At the GGA-PBEsol level, HfZrNb2N4 in Pmm2, orthorhombic shows a volume of the unit cell of 87.82 Å³, a number of atoms in the cell of 8 and a volume per atom of 10.98 Å³. According to SevenNet-l3i5 (machine-learned potential), Ruddlesden–Popper Li2SrNb2O7 in I4/mmm, tetragonal has a volume of the unit cell (24 atoms) of 297.2 Å³.